amorphous Hf$_{0.55}$Y$_{0.45}$O$_{1.78}$; r²SCAN with HSE06's shift (remark: a learned potential made the glass); calculated E$_{Tauc}$: 5.464 eV; optical constant n at 633 nm: 2.052
amorphous In$_{0.18}$Ge$_{0.31}$Te$_{0.1}$S$_{0.41}$; r²SCAN with HSE06's shift (remark: a learned potential made the glass; this method failed a lab check: Tauc gap, between like materials); calculated E$_{Tauc}$: 0.744 eV
amorphous Sn$_{0.47}$Ga$_{0.25}$Zn$_{0.23}$In$_{0.05}$O$_{1.62}$; r²SCAN with HSE06's shift (remark: a learned potential made the glass); calculated E$_{Tauc}$: 2.373 eV; optical constant n at 633 nm: 2.030
amorphous aluminum yttrium scandium oxynitride (Y/(Al+Y+Sc) = 0.17, Sc/(Al+Y+Sc) = 0.1, N/(N+O) = 0.36); r²SCAN with HSE06's shift (remark: a learned potential made the glass); calculated E$_{Tauc}$: 4.310 eV; optical constant n at 633 nm: 1.971
amorphous silicon calcium oxynitride (Ca/(Si+Ca) = 0.35, N/(N+O) = 0.22); r²SCAN with HSE06's shift (remark: a learned potential made the glass); calculated E$_{Tauc}$: 5.767 eV; optical constant n at 633 nm: 1.700
amorphous Hf53Al39Ta8 oxide; r²SCAN with HSE06's shift (remark: a learned potential made the glass); calculated E$_{Tauc}$: 5.270 eV; optical constant n at 633 nm: 1.953